r2SCAN+rVV10 gives FeTa₂S₆ (space group C2/m) a sizes of spin moments (with spin-orbit coupling, Fe) of 2.37 μB.
r²SCAN predicts that Mn₇Fe₃ (space group P2₁) has a resistivity times mean free path along worst axis of 40.5 ×10⁻¹⁶ Ω m² and a spin polarisation of current of 56 %.
r²SCAN predicts that a VSi₂ contact to CdS(0001) has an interface energy of 1.25 J/m².
SevenNet-l3i5+D3(BJ) (machine-learned potential) predicts that Cs₃RbAuI₂Cl (space group Pm) has a transverse speed of sound in a polycrystal of 0.960 km/s and an elastic Debye temperature of 88.29 K.
GGA-PBEsol gives Na₄RaP₂ (space group R3̄m) (-2% uniaxial deformation along [11̄00]) (remark: without LO-TO splitting) a highest zone-center phonon of 250 cm⁻¹.
r²SCAN gives Pd₃Pt₄Au₂ (space group P3m1) a states at Fermi level with spin-orbit coupling of 1.24 per eV per atom.
r²SCAN gives CeNiPaS₄ (space group P1̄) a sizes of spin moments (with spin-orbit coupling, Ce) of 0.92 μB and a net spin moment (with spin-orbit coupling) of 0.98 μB per formula unit.
r²SCAN predicts that Ca8InGa2 (space group C2/m) has an electrons per atom (filled shells, Ga 4p) of 3.9 and a band centre from the Fermi level (filled shells, Ga 4p) of -1.24 eV.
r²SCAN predicts that the neutral aluminum vacancy (V_Al) in SrCo₂Al₉ (space group P6/mmm) (Al-rich growth, Wyckoff site 6m at (0.22, 0.43, 0.5)) has a unrelaxed formation energy of 2.58 eV and a change of net moment of 0.0 μB.
r²SCAN predicts that TiCuGaSi (space group P4/nmm) has an interband ε2 (3 eV) of 15 and an interband ε2 (5 eV) of 12.
r²SCAN predicts that MgAgIn (space group I4mm) has a mean Bader charge (Mg) of 1.53 e, a mean Bader charge (Ag) of -0.92 e and a mean Bader charge (In) of -0.60 e.
r2SCAN+U gives CaMg₃₀VO₃₂ (space group P4/mmm) a rms displacement along one axis at 298 K (Ca) of 0.056 Å, a rms displacement along one axis at 298 K (Mg) of 0.064 Å, a rms displacement along one axis at 298 K (V) of 0.053 Å and a rms displacement along one axis at 298 K (O) of 0.063 Å.
GGA-PBEsol gives La₂TiZnAs₂O₂ (space group P4̄m2) a volume of 18.6 Å³ per atom.
r²SCAN predicts that amorphous HfO₂ with a crystalline PdTi metal gate, with 2 interfacial O atoms per nm² (remark: a learned potential made the glass) has a work function of the parted electrode of 4.185 eV and a unrelaxed work of separation of 3.432 J/m².
PET-OMAD-S (machine-learned potential) gives Au₂ZnSnTe₄ (space group I4̄) a lowest optical phonon at the zone centre (negative if imaginary) of 20.41 cm⁻¹.
r2SCAN+rVV10 predicts that AgCd₂AlSe₄ (space group I4̄2m) has a bulk over shear modulus of 3.65, a longitudinal sound speed of 3.84 km/s, a transverse sound speed of 1.72 km/s, a mean sound speed of 1.94 km/s, a Debye temperature of 194 K and a minimum lattice thermal conductivity of 0.46 W/(m K).